Benchmark for PuS (Fm-3m)

Band gap. Calculations give 0.00 eV with rMS-RPBEl, 0.00 eV with r²SCAN, 0.00 eV with GGA-PBEsol, 0.00 eV with GGA-PBE, 0.00 eV with rVV10 and 0.00 eV with PBEsol+SOC. Experiment gives 0.24 eV.

Bulk modulus. Calculations give 88.94 GPa with GGA-PBEsol and 80.4 GPa with MACE-MPA-0 (machine-learned potential). Experiment gives 119 GPa.

Formation energy. Calculations give -1.799 eV/atom with GGA-PBE. Measurements give -105 kcal/mol, or -2.2766 eV/atom (formation enthalpy, 298 K).